DFT results

Sn$_2$Ca$_6$O (Fm$\bar{3}$m, No. 225)
functional: HSE06
N$_v$*K* (electrons, HSE06): 2.9
smallest principal electron effective mass (HSE06): 0.19 m₀
effective mass m* of electrons along the axis of largest mass from the HSE06 hybrid functional: 0.19 m₀
smallest HSE06 direct gap between the first and second conduction bands near the band edge: 0.00 eV
assured electron Fermi-surface complexity factor N$_v$*K* at the HSE06 level: 2.9
assured conduction-band density of states effective mass at the HSE06 level: 0.39 m₀

Be$_2$ZnHgTe$_4$ (Pc, No. 7)
functional: HSE06
N$_v$*K* (electrons, HSE06): 1.9
smallest principal electron effective mass (HSE06): 0.29 m₀
effective mass m* of electrons along the axis of largest mass from the HSE06 hybrid functional: 0.63 m₀
smallest HSE06 direct gap between the first and second conduction bands near the band edge: 0.04 eV
assured electron Fermi-surface complexity factor N$_v$*K* at the HSE06 level: 1.1
assured conduction-band density of states effective mass at the HSE06 level: 0.46 m₀